Rh5Zn4In in P4/mmm
functional: r²SCAN
mean Bader atomic volume of rhodium: 16.5 Å^3
mean Bader atomic volume of zinc: 10.6 Å^3
mean Bader atomic volume of indium: 14.1 Å^3

K2MnP2S6 in P21/c
functional: r2SCAN+rVV10
mean Bader atomic volume of potassium: 21.9 Å^3
mean Bader atomic volume of manganese: 12.1 Å^3
mean Bader atomic volume of phosphorus: 10.7 Å^3
mean Bader atomic volume of sulfur: 31.3 Å^3

antiperovskite PbCa3O in Pm-3m
functional: r²SCAN
mean Bader atomic volume of calcium: 14.5 Å^3
mean Bader atomic volume of lead: 53.3 Å^3
mean Bader atomic volume of oxygen: 16.4 Å^3

trigonal Au2K3CsH6 in P-3m1
functional: r²SCAN
mean Bader atomic volume of cesium: 42.2 Å^3
mean Bader atomic volume of potassium: 23.2 Å^3
mean Bader atomic volume of gold: 39.5 Å^3
mean Bader atomic volume of hydrogen: 11.9 Å^3

LiZn4As3 in R-3m
functional: r²SCAN
mean Bader atomic volume of lithium: 4.1 Å^3
mean Bader atomic volume of zinc: 15.3 Å^3
mean Bader atomic volume of arsenic: 29.0 Å^3

monoclinic Sn2Ni2Y in C2/m
functional: r²SCAN
mean Bader atomic volume of yttrium: 16.8 Å^3
mean Bader atomic volume of nickel: 16.0 Å^3
mean Bader atomic volume of tin: 24.1 Å^3

orthorhombic Al12NiCr in Amm2
functional: r²SCAN
mean Bader atomic volume of chromium: 23.8 Å^3
mean Bader atomic volume of nickel: 27.1 Å^3
mean Bader atomic volume of aluminum: 13.4 Å^3

Ra4PoI5 in Immm
functional: r2SCAN+rVV10
mean Bader atomic volume of radium: 35.8 Å^3
mean Bader atomic volume of polonium: 62.2 Å^3
mean Bader atomic volume of iodine: 57.7 Å^3

orthorhombic Rh2Y7S2 in Imm2
functional: r²SCAN
mean Bader atomic volume of yttrium: 19.2 Å^3
mean Bader atomic volume of rhodium: 36.7 Å^3
mean Bader atomic volume of sulfur: 28.7 Å^3

rhombohedral Ga2BaSb2 in R-3m
functional: r2SCAN+rVV10
mean Bader atomic volume of barium: 29.1 Å^3
mean Bader atomic volume of gallium: 21.8 Å^3
mean Bader atomic volume of antimony: 40.5 Å^3

rhombohedral MnMg3Cl8 in R-3m
functional: r2SCAN+U+rVV10
mean Bader atomic volume of magnesium: 5.4 Å^3
mean Bader atomic volume of manganese: 11.1 Å^3
mean Bader atomic volume of chlorine: 29.9 Å^3

orthorhombic GaRh2Y6 in Immm
functional: r²SCAN
mean Bader atomic volume of yttrium: 21.1 Å^3
mean Bader atomic volume of rhodium: 31.4 Å^3
mean Bader atomic volume of gallium: 39.4 Å^3

rhombohedral SnAg6 in R-3m
functional: r²SCAN
mean Bader atomic volume of silver: 17.9 Å^3
mean Bader atomic volume of tin: 20.4 Å^3

hexagonal GaMoTi6 in P-6m2
functional: r²SCAN
mean Bader atomic volume of titanium: 13.6 Å^3
mean Bader atomic volume of molybdenum: 28.6 Å^3
mean Bader atomic volume of gallium: 22.2 Å^3

tetragonal Zr2La2O5Te2 in I4/mmm
functional: r2SCAN+rVV10
mean Bader atomic volume of lanthanum: 19.5 Å^3
mean Bader atomic volume of zirconium: 11.4 Å^3
mean Bader atomic volume of oxygen: 16.9 Å^3
mean Bader atomic volume of tellurium: 37.2 Å^3

hexagonal Ga2Co3Nd in P6/mmm
functional: r²SCAN
mean Bader atomic volume of neodymium: 18.7 Å^3
mean Bader atomic volume of cobalt: 14.2 Å^3
mean Bader atomic volume of gallium: 15.5 Å^3

PdPt3Cu2 in P-3m1
functional: r²SCAN
mean Bader atomic volume of palladium: 14.3 Å^3
mean Bader atomic volume of platinum: 16.3 Å^3
mean Bader atomic volume of copper: 10.8 Å^3

hexagonal NbCeGe3 in P6_3/mmc
functional: r²SCAN
mean Bader atomic volume of cerium: 20.9 Å^3
mean Bader atomic volume of niobium: 15.9 Å^3
mean Bader atomic volume of germanium: 21.7 Å^3

triclinic Hg2LiRbF8 in P-1
functional: r²SCAN
mean Bader atomic volume of rubidium: 25.9 Å^3
mean Bader atomic volume of lithium: 3.4 Å^3
mean Bader atomic volume of mercury: 16.9 Å^3
mean Bader atomic volume of fluorine: 15.9 Å^3

TaMoSb in P4/nmm
functional: r2SCAN+rVV10
mean Bader atomic volume of tantalum: 16.0 Å^3
mean Bader atomic volume of molybdenum: 17.6 Å^3
mean Bader atomic volume of antimony: 25.7 Å^3

Au13Si2 in P-1
functional: r²SCAN
mean Bader atomic volume of gold: 19.3 Å^3
mean Bader atomic volume of silicon: 10.4 Å^3

trigonal Mo2GaAgO8 in P-3m1
functional: r²SCAN
mean Bader atomic volume of silver: 18.4 Å^3
mean Bader atomic volume of gallium: 6.7 Å^3
mean Bader atomic volume of molybdenum: 11.0 Å^3
mean Bader atomic volume of oxygen: 15.8 Å^3

Tm2Fe12P7 in P-6
functional: r²SCAN
mean Bader atomic volume of thulium: 13.4 Å^3
mean Bader atomic volume of iron: 10.5 Å^3
mean Bader atomic volume of phosphorus: 15.2 Å^3

monoclinic Ga3CuSc3 in C2/m
functional: r²SCAN
mean Bader atomic volume of scandium: 12.4 Å^3
mean Bader atomic volume of copper: 18.2 Å^3
mean Bader atomic volume of gallium: 24.6 Å^3